First-principles data

Formula; Symmetry; System; Method; Remark; Result
LiBr (lithium bromide); P4₂/mnm; Te substitutional on Br (Te_Br), 1 in every 16 substituted; r2SCAN meta-GGA; -; "net spin magnetization integrated over the cell 0.999 μB; largest local magnetic moment (spin contribution) 0.460 μB"
Sr₂GaNbO₆ (strontium gallium niobium oxide); C2/m; temp. 600 K; r2SCAN meta-GGA; -; CV per unit volume 3.17 MJ/(m³ K)
LaPt intermetallic; Cmcm; -; r2SCAN meta-GGA; -; "mean linear CTE at 300 K 11.8 ppm/°C; electronic part of the thermal expansion 0.1 ppm/°C; mean Gruneisen coefficient γ(300 K) 1.89; isochoric temperature derivative of pressure at 300 K 3.1 MPa/K; zero-point volume expansion 0.22 % of volume"
Pnma SrGd₂O₄ (001)/Fd3̄m Gd₂Ti₂O₇ (110) interface; -; -; r2SCAN+rVV10 with HSE06 band edges; 4f levels left out; "Ev(film) - Ev(substrate) 0.53 eV; Ec(film) - Ec(substrate) 1.13 eV"
Ni2Pd3; P4/nmm; -; r2SCAN, with a core hole; -; "mean Ni 2p3/2 core-level binding energy from core-hole calculations 851.81 eV; span of 2p3/2 XPS binding energies over all nickel sites 0.23 eV"
amorphous HfO₂-Al₂O₃-ZrO₂ (molar ratio 69:17:14); -; -; r2SCAN+rVV10; a learned potential made the glass; "Cahill-Pohl minimum thermal conductivity at 300 K 1.0 W/(m·K); high-temperature limit of the Cahill-Pohl minimum thermal conductivity 1.2 W/(m·K); longitudinal acoustic (LA) sound velocity vLA 5.34 km s⁻¹; shear sound velocity 2.74 km s⁻¹"
Li₈La₇Ge₁₀ (lithium lanthanum germanide); Cmmm; -; r2SCAN meta-GGA; metallic, and in good metals electrons carry most of the heat; "Pugh ratio (K/G) 1.35; longitudinal speed of sound 4.71 km s⁻¹; speed of sound (transverse waves) 2.87 km s⁻¹; average acoustic velocity 3.17 km s⁻¹; Debye temp. 339 K; theoretical minimum κL 0.75 W/(m·K)"
CsIn(CO₃)₂; R3̄; -; r2SCAN meta-GGA; -; "mean net atomic charge of Cs from Bader analysis 0.91 e; mean net atomic charge of In from Bader analysis 2.11 e; mean net atomic charge of C from Bader analysis 2.37 e; mean net atomic charge of O from Bader analysis -1.30 e"
SrPd₂GeSi; I4mm; -; r2SCAN meta-GGA; -; "plasma energy 5.35 eV; √⟨v_F²⟩ 6.32 ×10⁵ m/s; figure of merit ρ0λ 11.3 ×10⁻¹⁶ Ω m²; smallest intraband plasma frequency 5.24 eV; ωp,max 5.57 eV; ρλ along the most favorable axis 10.9 ×10⁻¹⁶ Ω m²"
CuPd5Se8; F-43m; -; r2SCAN meta-GGA; -; "Re(ε) at 633 nm -4.1; imaginary permittivity ε″ at 633 nm 20"
Ba₂Ru₂Ga₅ intermetallic; P4/mmm; -; r2SCAN meta-GGA; -; Fermi-level density of states 0.25 per eV per atom
I4̄2m Zr₃GeO₈ (103) deposited on P4̄m2 AlInP₂ (100) [zincblende (110)]; -; -; r2SCAN+rVV10; -; "work per unit area to separate the interface into two free surfaces 1.30 J/m²; minimum atom–atom distance between film and substrate 1.61 angstrom; interfacial dipole -0.142 eV"